Cd2GeSiBi4 in I-4 by HSE06 → cell volume V 545.9 Å³, number of formula units Z 2, volume per atom 34.12 Å³
Hf2AlSi2 in P4/mbm by r2SCAN → cell volume V (10 atoms) 166.1 Å³
Mg2SeTe in P4/mmm by mBEEF → cell volume V (4 atoms) 93.01 Å³
bixbyite In2O3 in Ia-3 by r2SCANh → cell volume V (Z = 16) 1038 Å³, volume per atom 12.97 Å³
ordered V3As0.75P0.25 in Fm-3 by PBEsol → cell volume V (64 atoms) 803.8 Å³, volume per atom 12.56 Å³
Ca2Au3ZnAl4 in P-4m2 by r2SCAN → cell volume V (10 atoms) 198.5 Å³
LaPdPtGe2 in I-4m2 by AM05 → cell volume V (10 atoms) 189.7 Å³
CsAgCl2 in Cmcm by PBEsol → cell volume V 457.0 Å³, number of atoms in the cell 16